Calculated properties

Crystal & Symmetry & System & Functional & Remark & Result & observed \\
\hline
TiNbTe$_{4}$ & P2/c & - & r2SCAN+rVV10 & the magnetic order is undecided & largest site-resolved magnetic moment 0.52 Bohr magnetons; volume magnetization μ$_{0M}$ 0.06 T; modulus of the electron spin polarization P(E$_{F}$) 14 %; magnetic energy difference ΔE = E$_{other}$ − E$_{FM}$ (lowest-energy other order) 0.0 meV per magnetic atom & - \\
Im-3m Ta(110) on Cc Cu2SiS3(010) & - & - & r2SCAN+rVV10 with HSE06 band edges & this method failed a lab check: a barrier's change between two metals on one substrate & electron injection barrier 1.18 eV; hole injection barrier 1.33 eV & - \\
MgAu2Sn & Pm & - & PBEsol & - & incompressibility 87 GPa & - \\
In$_{3}$AlP$_{4}$ & R-3m & under uniaxial strain of +3% in the [0001] direction & PET-OMat-S (machine-learned potential) & - & total energy per atom referenced to zero strain 5.096 meV atom⁻¹; tension-positive uniaxial stress 2.769 GPa & - \\
Cs$_{2}$DyCl$_{5}$ & Pnma & - & r2SCAN+rVV10 shifted to the HSE06 gap & 4f levels left out & direct absorption onset at α = 1 μm⁻¹ 6.21 eV; calculated absorption onset relative to the band gap 0.05 eV; direct absorption onset at α = 10 μm⁻¹ 6.77 eV; direct absorption coefficient at 589 nm 0.00 per μm; η$_{max}$ of an ideal 0.5 μm thick solar cell (direct transitions only) 0.0 % & - \\
ZrO$_{2}$ & P4/n & - & HSE06 & - & calculated E$_{gap}$ 5.0 eV & ZrO2 (phase not stated): band gap 5.8 eV (indirect) \\
Ti$_{2}$RuIr & P4/mmm & - & r2SCAN & - & ω$_{p}$ 4.92 eV; square root of the mean-square Fermi velocity 4.52 ×10⁵ m/s; bulk resistivity × electron mean free path 9.94 ×10⁻¹⁶ Ω m²; minimum plasma frequency 4.33 eV; highest plasma frequency ω$_{p}$ in any direction 5.94 eV; ρλ along the most favorable axis 6.71 ×10⁻¹⁶ Ω m² & - \\
O3-NaRhO$_{2}$ & R-3m & - & r2SCAN + SOC & - & hole-band spin splitting 0.00 meV; coefficient α of the SOC-induced valence-band spin splitting 0.00 eV Å; conduction-band spin splitting 0.00 meV; SOC-induced spin-splitting parameter α (conduction band) 0.00 eV Å & - \\